Compound, Space group, Functional, Lowest singlet exciton binding energy from the Bethe–Salpeter equation [eV], Singlet–triplet exchange splitting of the lowest exciton [meV], Energy spacing from the lowest singlet exciton (S1) to the first nondark one [meV]
GeNbCl5F3, P-1, the Bethe-Salpeter equation (on r2SCAN's bands), 2.528, 517.4, 1931